Formula & Space group & System & Theory & Iridium isomer shift referenced to metallic iridium [mm/s] \\
\hline
cubic InIr$_4$Te$_8$ & F$\bar{4}$3m, No. 216 & 193Ir Mössbauer spectrum & r2SCAN+rVV10 & -0.47 \\
hexagonal Ra$_3$Ir(CN)$_3$ & P6$_3$/m, No. 176 & 193Ir Mössbauer spectrum & r2SCAN & 0.64 \\
orthorhombic Hf$_3$Ir$_2$Si$_3$ & Cmcm, No. 63 & 193Ir Mössbauer spectrum & r2SCAN & 0.23 \\
tetragonal IrPdPt$_2$ & P4/mmm, No. 123 & 193Ir Mössbauer spectrum & r2SCAN & -0.41 \\
Ti4IrC2 & Cmcm & 193Ir Mössbauer spectrum & r2SCAN & 2.53 \\
cubic TiCoIrZn & F$\bar{4}$3m, No. 216 & 193Ir Mössbauer spectrum & r2SCAN & 0.91 \\
monoclinic La$_8$IrGe$_2$ & C2/m, No. 12 & 193Ir Mössbauer spectrum & r2SCAN & 3.50 \\
monoclinic Mg$_8$IrAu$_2$ & C2/m, No. 12 & 193Ir Mössbauer spectrum & r2SCAN & 0.76 \\
rhombohedral Ti$_3$IrS$_8$ & R$\bar{3}$m, No. 166 & 193Ir Mössbauer spectrum & r2SCAN+rVV10 & -0.89 \\
rhombohedral Na$_3$In$_3$IrO$_8$ & R$\bar{3}$m, No. 166 & 193Ir Mössbauer spectrum & r2SCAN & -0.84 \\
tetragonal SrRhIrSn$_2$ & P4/nmm, No. 129 & 193Ir Mössbauer spectrum & r2SCAN & 0.37 \\
Nb3Ru2Ir & Cmmm & 193Ir Mössbauer spectrum & r2SCAN & 1.21 \\
trigonal IrPCl$_2$ & P3m1, No. 156 & 193Ir Mössbauer spectrum & r2SCAN+rVV10 & 0.09 \\
orthorhombic Ni$_3$Ir & Imm2, No. 44 & 193Ir Mössbauer spectrum & r2SCAN & 1.07 \\
monoclinic LaIrF$_7$ & P2$_1$/c, No. 14 & 193Ir Mössbauer spectrum & r2SCAN & -1.79 \\
tetragonal Hf$_2$Ir$_2$Sn & P4/mbm, No. 127 & 193Ir Mössbauer spectrum & r2SCAN & 1.25 \\
Pd2IrS2 & Ibam & 193Ir Mössbauer spectrum & r2SCAN & -0.98 \\
SrIrAl9 & P63/mmc & 193Ir Mössbauer spectrum & r2SCAN & 0.87 \\
W2NiIr & Pmmm & 193Ir Mössbauer spectrum & r2SCAN & 1.03 \\